SrHfPt [P4/nmm, #129] by r²SCAN -> formation energy per atom -0.80 eV atom⁻¹
BaBOF3 [P21/c, #14] by r²SCAN -> formation energy per atom -3.57 eV atom⁻¹
SrPbTc2O6 [R32, #155] by r²SCAN -> formation energy per atom -1.96 eV atom⁻¹
Yb2OsB6 [Pbam, #55] by r²SCAN -> formation energy per atom -0.63 eV atom⁻¹